At the r²SCAN+U level, Ca₆Mn₇O₂₄Sr₂Ti (P1) shows a titanium electric field gradient (Vzz) of -0.49 ×10²¹ V/m², an EFG asymmetry (Ti) of 0.86, an abs(CQ) for Ti of 2.91 MHz and a highest Ti NQR frequency of 0.574 MHz.
According to r2SCAN, Ni₁₂Si₃Ta (P4/mmm) has a tantalum electric field gradient (Vzz) of 5.38 ×10²¹ V/m², an EFG asymmetry (Ta) of 0.00, an abs(CQ) for Ta of 412 MHz and a highest Ta NQR frequency of 88.4 MHz.
According to r²SCAN+rVV10, I₂Pb₂Te (P-3m1) has a lead electric field gradient (Vzz) of 0.78 ×10²¹ V/m², an EFG asymmetry (Pb) of 0.00, a tellurium electric field gradient (Vzz) of 1.03 ×10²¹ V/m², an EFG asymmetry (Te) of 0.00, an iodine electric field gradient (Vzz) of 0.80 ×10²¹ V/m² and an EFG asymmetry (I) of 0.00.
At the r²SCAN+U level, CuO₁₂Sr₄W₂Zn (P4/m) shows a strontium electric field gradient (Vzz) of -4.11 ×10²¹ V/m², an EFG asymmetry (Sr) of 0.23, an abs(CQ) for Sr of 30.3 MHz, a highest Sr NQR frequency of 5.03 MHz, a copper electric field gradient (Vzz) of -25.3 ×10²¹ V/m² and an EFG asymmetry (Cu) of 0.00.
According to r2SCAN, GeLaPt₂ (Pnma) has a lanthanum electric field gradient (Vzz) of -7.11 ×10²¹ V/m², an EFG asymmetry (La) of 0.69, an abs(CQ) for La of 35.4 MHz, a highest La NQR frequency of 7.20 MHz, a germanium electric field gradient (Vzz) of 6.12 ×10²¹ V/m² and an EFG asymmetry (Ge) of 0.45.
At the r2SCAN level, MgAu3In (P21/m) shows a magnesium electric field gradient (Vzz) of 1.24 ×10²¹ V/m², an EFG asymmetry (Mg) of 0.14, an abs(CQ) for Mg of 5.98 MHz, a highest Mg NQR frequency of 1.79 MHz, an indium electric field gradient (Vzz) of -4.71 ×10²¹ V/m² and an EFG asymmetry (In) of 0.56.
At the r2SCAN level, In₇Mg₅Sr (Imm2) shows a strontium electric field gradient (Vzz) of -1.17 ×10²¹ V/m², an EFG asymmetry (Sr) of 0.80, an abs(CQ) for Sr of 8.64 MHz and a highest Sr NQR frequency of 1.36 MHz.
At the r²SCAN+rVV10 level, Sb₂Se₂Te (R-3m) shows an antimony electric field gradient (Vzz) of -0.008 ×10²¹ V/m², an EFG asymmetry (Sb) of 0.00, an abs(CQ) for Sb of 0.104 MHz, a highest Sb NQR frequency of 0.031 MHz, a tellurium electric field gradient (Vzz) of 18.7 ×10²¹ V/m² and an EFG asymmetry (Te) of 0.00.
At the r²SCAN+rVV10 level, C₁₅H₉NO₃ (P2₁) shows a nitrogen electric field gradient (Vzz) of -2.56 ×10²¹ V/m², an EFG asymmetry (N) of 0.06, an abs(CQ) for N of 1.27 MHz and a highest N NQR frequency of 0.967 MHz.
At the r²SCAN+rVV10 level, C6H24Cl6N3Sb (P-1) shows an antimony electric field gradient (Vzz) of -17.0 ×10²¹ V/m², an EFG asymmetry (Sb) of 0.24, an abs(CQ) for Sb of 223 MHz and a highest Sb NQR frequency of 66.1 MHz.
At the r²SCAN+rVV10 level, BBr₄Dy₄I (C2/m) shows a boron electric field gradient (Vzz) of -0.11 ×10²¹ V/m², an EFG asymmetry (B) of 0.95, an abs(CQ) for B of 0.111 MHz, a highest B NQR frequency of 0.064 MHz, an iodine electric field gradient (Vzz) of -18.2 ×10²¹ V/m² and an EFG asymmetry (I) of 0.75.
At the r2SCAN level, As₂GaNa₂ (C2/m) shows a gallium electric field gradient (Vzz) of -1.10 ×10²¹ V/m², an EFG asymmetry (Ga) of 0.01, an abs(CQ) for Ga of 4.54 MHz and a highest Ga NQR frequency of 2.27 MHz.
At the r²SCAN+rVV10 level, Cl₁₂ReTl₆ (R-3) shows a thallium electric field gradient (Vzz) of 10.9 ×10²¹ V/m², an EFG asymmetry (Tl) of 0.42, a rhenium electric field gradient (Vzz) of 1.61 ×10²¹ V/m², an EFG asymmetry (Re) of 0.00, an abs(CQ) for Re of 75.6 MHz and a highest Re NQR frequency of 22.7 MHz.
At the r2SCAN level, Sr3In4Sn4 (Immm) shows an indium electric field gradient (Vzz) of -4.12 ×10²¹ V/m², an EFG asymmetry (In) of 0.26, an abs(CQ) for In of 76.8 MHz and a highest In NQR frequency of 12.7 MHz.
At the r2SCAN level, HNa₂O₃P (P2₁/c) shows a hydrogen electric field gradient (Vzz) of 1.74 ×10²¹ V/m², an EFG asymmetry (H) of 0.01, an abs(CQ) for H of 0.120 MHz, a highest H NQR frequency of 0.090 MHz, a phosphorus electric field gradient (Vzz) of -0.53 ×10²¹ V/m² and an EFG asymmetry (P) of 0.68.
According to r2SCAN, Co₃Sc₂Sn (P6₃/mmc) has a scandium electric field gradient (Vzz) of -0.75 ×10²¹ V/m², an EFG asymmetry (Sc) of 0.00, an abs(CQ) for Sc of 3.97 MHz, a highest Sc NQR frequency of 0.850 MHz, a cobalt electric field gradient (Vzz) of -0.64 ×10²¹ V/m² and an EFG asymmetry (Co) of 0.65.